First-principles data

| compound | symmetry | method | result |
|---|---|---|---|
| Ba$_3$(BO$_3$)As | P6$_3$/mmc, #194 | r2SCAN0 | volume of the unit cell (16 atoms) 365.8 Å³ |
| CuScSnSe$_4$ | Imma, #74 | r²SCAN | cell volume V 664.7 Å³; number of formula units Z 4 |
| PtSiS | Pca2$_1$, #29 | HSE06 | unit cell volume (Z = 4) 192.8 Å³ |
| fluorite-type NiSi$_2$ | - | r²SCAN | unit-cell volume (Z = 4) 155.9 Å³ |
| Cu$_3$Ag$_2$Cd | Cmmm, #65 | PBEsol | unit cell volume 348.5 Å³; number of atoms in the cell 24 |
| La3ScO6 | Amm2 | MACE-MPA-0 (machine-learned potential) | volume of the conventional unit cell (Z = 2) 319.3 Å³ |
| Ca$_2$BiNbO$_6$ | P4/mmm, #123 | PBEsol | cell volume 146.6 Å³; number of atoms in the cell 10 |
| PtSnSe | P2$_1$3, #198 | PET-OMat-S (machine-learned potential) | conventional cell volume 257.9 Å³; number of formula units Z 4 |
| Fe$_3$Co$_2$Ni | P$\bar{3}$m1, #164 | PET-OMat-S (machine-learned potential) | unit cell volume (Z = 1) 68.75 Å³ |
| PdF$_4$ | Fdd2, #43 | r²SCAN | volume of the unit cell (Z = 8) 500.0 Å³; volume per atom 12.50 Å³ |
| LiCaAs | P4/nmm, #129 | MS-B86bl | unit-cell volume 175.2 Å³; number of atoms in the cell 6 |
| LaYAl$_2$ | I4/mmm, #139 | r²SCAN | unit cell volume 203.3 Å³; number of formula units Z 2; volume per atom 25.41 Å³ |
| α-Ta2C | P-3m1 | PBEsol | unit-cell volume 40.83 Å³; number of atoms in the cell 3 |
| WRuO$_4$ | P$\bar{4}$2$_1$m, #113 | PBEsol | unit cell volume 128.4 Å³; number of formula units Z 2 |
| Pb$_4$MgS$_5$ | I4, #79 | PBEsol | unit cell volume 485.3 Å³; number of formula units Z 2; volume per atom 24.26 Å³ |
| ZnSiN$_2$ | R3m, #160 | SevenNet-l3i5 (machine-learned potential) | volume of the conventional unit cell (hexagonal axes, Z = 3) 128.6 Å³; volume per atom 10.72 Å³ |
| LaPdPt$_3$Al$_3$ | P2/m, #10 | r²SCAN | volume of the unit cell (Z = 2) 283.1 Å³ |
| RhAu$_8$ | I4/mmm, #139 | r²SCAN | cell volume (Z = 2) 307.4 Å³ |
| Cs$_2$NaCrF$_5$ | I4/mmm, #139 | r2SCAN+U+rVV10 | conventional cell volume 647.3 Å³; number of formula units Z 4 |
| Sc$_3$RuPt$_2$Sn$_3$ | P$\bar{6}$2m, #189 | r²SCAN | unit cell volume (Z = 1) 170.9 Å³ |
| FeRe$_3$O$_{12}$ | P6$_3$/m, #176 | r2SCAN+U | unit-cell volume 656.6 Å³; number of formula units Z 2 |
| Sc2TcH2 | I4/mmm | PBE | cell volume (10 atoms) 124.1 Å³; volume per atom 12.41 Å³ |
| MoF$_3$ | Pm$\bar{3}$m, #221 | r2SCAN+U | conventional cell volume 69.44 Å³; number of atoms in the cell 4 |
| K2Pt | P63/mmc | r2SCAN+rVV10 | unit cell volume (Z = 2) 172.0 Å³; volume per atom 28.66 Å³ |
| ZnGa$_2$TiO$_6$ | Pna2$_1$, #33 | r²SCAN | cell volume (40 atoms) 414.4 Å³; volume per atom 10.36 Å³ |
| Mn$_2$AlGa$_5$ | C222, #21 | PBEsol | conventional cell volume 221.2 Å³; number of atoms in the cell 16 |
| TlIn$_2$P$_3$ | I$\bar{4}$m2, #119 | LDA | volume of the conventional unit cell 301.3 Å³; number of atoms in the cell 12 |
| CsCuZrS$_3$ | Cmcm, #63 | vdW-DF2 | unit cell volume 623.5 Å³; number of atoms in the cell 24 |
| ZrNb$_2$WN$_4$ | Cm, #8 | MACE-MPA-0 (machine-learned potential) | unit-cell volume 178.1 Å³; number of formula units Z 2 |
| Cd$_3$Zn$_2$TeSe$_4$ | Cm, #8 | GAM | unit-cell volume (20 atoms) 598.7 Å³ |
| LiMnC$_2$O$_6$ | R$\bar{3}$, #148 | PET-OMat-S (machine-learned potential) | volume of the conventional unit cell (hexagonal axes) 293.1 Å³; number of atoms in the cell 30; volume per atom 9.770 Å³ |
| HfSbBi | P4/nmm, #129 | optB88-vdW | volume of the conventional unit cell (6 atoms) 163.2 Å³ |